DFT results

a-SiN₁.₃₃₃, Fe interstitial defect by HSE06 (remark: this method missed its lab check in oxides; a learned potential made the glass) => σ of the vertical level E − E_V over sites, q = +3 → +2 0.26 eV, σ of the vertical level E − E_V over sites, q = +2 → +1 0.25 eV, σ of the vertical level E − E_V over sites, q = +1 → +2 0.19 eV, σ of the vertical level E − E_V over sites, q = 0 → +1 0.27 eV
a-Al₂SiO₅, P on the Si site by HSE06 (remark: this method missed its lab check; a learned potential made the glass; HSE06 spreads holes too much in silica; often inside a band) => σ of the vertical level E − E_V over sites, q = 0 → -1 0.52 eV
amorphous SiO2, Ag on Si's site by HSE06 (remark: this method missed its lab check; a learned potential made the glass; HSE06 spreads holes too much in silica) => σ of the vertical level E − E_V over sites, q = -1 → 0 0.15 eV, σ of the vertical level E − E_V over sites, q = -1 → -2 0.55 eV, σ of the vertical level E − E_V over sites, q = -2 → -1 0.34 eV
a-GeO₂, P on the O site by HSE06 (remark: this method missed its lab check; a learned potential made the glass) => σ of the vertical level E − E_V over sites, q = 0 → +1 0.46 eV, σ of the vertical level E − E_V over sites, q = -1 → 0 0.77 eV
a-Y₂O₃, Yb on the Y site by HSE06 (remark: this method missed its lab check; a learned potential made the glass; only 3 of 6 sites gave a value) => σ of the vertical level E − E_V over sites, q = +1 → 0 0.20 eV
a-Al₂O₃, S on the O site by HSE06 (remark: this method missed its lab check; a learned potential made the glass) => σ of the vertical level E − E_V over sites, q = +2 → +1 0.27 eV, σ of the vertical level E − E_V over sites, q = +1 → 0 0.37 eV
a-HfSiO₄, La on the Hf site by HSE06 (remark: this method missed its lab check; a learned potential made the glass; only 2 of 6 sites gave a value) => σ of the vertical level E − E_V over sites, q = -1 → 0 0.05 eV
a-Si₄N₂O₅, Zr on the Si site by HSE06 (remark: this method missed its lab check in oxides; a learned potential made the glass; HSE06 spreads holes too much in silica; only 3 of 6 sites gave a value) => σ of the vertical level E − E_V over sites, q = -1 → 0 1.15 eV
a-Ga₂O₃, vacant Ga site by HSE06 (remark: this method missed its lab check; a learned potential made the glass; only 3 of 6 sites gave a value) => σ of the vertical level E − E_V over sites, q = -3 → -2 0.20 eV
a-Sc₂O₃, electrons trapped by the film itself by HSE06 (remark: this method missed its lab check; a learned potential made the glass) => σ of the vertical level E − E_V over sites, q = -1 → 0 0.22 eV, σ of the vertical level E − E_V over sites, q = -2 → -1 0.28 eV
a-Hf₂Si₂N₂O₅, Ge on the Si site by HSE06 (remark: this method missed its lab check in oxides; a learned potential made the glass) => σ of the vertical level E − E_V over sites, q = -1 → 0 1.15 eV, σ of the vertical level E − E_V over sites, q = -1 → -2 0.46 eV, σ of the vertical level E − E_V over sites, q = -2 → -1 0.42 eV
a-La₂O₃, vanadium on the La site by HSE06 (remark: this method missed its lab check; a learned potential made the glass) => σ of the vertical level E − E_V over sites, q = +2 → +1 0.13 eV, σ of the vertical level E − E_V over sites, q = +1 → +2 0.17 eV, σ of the vertical level E − E_V over sites, q = +1 → 0 0.11 eV, σ of the vertical level E − E_V over sites, q = 0 → +1 0.12 eV, σ of the vertical level E − E_V over sites, q = -1 → 0 0.26 eV